{"formula": "Zr5Co4Ni", "sg": "No. 123", "xc": "r²SCAN", "Zr 4d partial density of states at the Fermi level per eV per Zr atom": 0.87, "Co 3d partial density of states at the Fermi level per eV per Co atom": 0.26, "Ni 3d partial density of states at the Fermi level per eV per Ni atom": 0.76}